First-principles data

[DFT-LDA] BaAgTeF [P4/nmm]: unit-cell volume = 183.9 Å³, number of atoms in the cell = 8
[r2SCAN meta-GGA] intermetallic Hf₂Co₃Al [R3̄m]: unit-cell volume (hexagonal axes, 18 atoms) = 249.7 Å³
[mBEEF] potassium indium iodide K₃In₂I₅ [I4/mmm]: unit-cell volume (20 atoms) = 907.2 Å³
[AM05] barium molybdenum oxide Ba₃MoO₆ [C2/m]: unit-cell volume = 337.0 Å³, number of formula units Z = 2
[DFT (PBEsol)] gallium aluminum phosphide GaAl₂P₃ [P3m1]: unit-cell volume (6 atoms) = 122.1 Å³
[DFT (PBEsol)] tin(IV) oxide [P3₁21]: unit-cell volume (Z = 3) = 148.1 Å³
[r2SCAN+U] cesium rubidium manganese fluoride Cs₂RbMn₂F₇ [I4/mmm]: unit-cell volume = 428.4 Å³, number of formula units Z = 2
[HSE06 hybrid DFT] Pb₂MgGeSe₃S [Pmm2]: unit-cell volume (Z = 1) = 199.8 Å³
[r2SCAN meta-GGA] Ba4O3 [R-3m]: unit-cell volume (hexagonal axes) = 550.8 Å³, number of atoms in the cell = 21, volume per atom = 26.23 Å³
[DFT (PBEsol)] Pd2Pt6In [Imm2]: unit-cell volume (Z = 2) = 275.0 Å³
[DFT (PBEsol)] magnesium cadmium mercury selenide MgCd₂HgSe₄ [Cm]: unit-cell volume = 446.0 Å³, number of atoms in the cell = 16
[MACE-MPA-0 (machine-learned potential)] InGaAs2O8 [C2]: unit-cell volume (24 atoms) = 433.8 Å³
[r2SCAN meta-GGA] intermetallic Nb₃Al₄ [Immm]: unit-cell volume = 230.8 Å³, number of atoms in the cell = 14
[DFT-LDA] ordered Cd₀.₅Zn₀.₅S [P3m1]: unit-cell volume = 344.8 Å³, number of atoms in the cell = 16
[vdW-DF-cx] barium lead oxide BaPb₂O₃ [P3̄]: unit-cell volume (12 atoms) = 288.6 Å³
[DFT (PBEsol)] SnGe3S4 [Cmmm]: unit-cell volume (16 atoms) = 334.4 Å³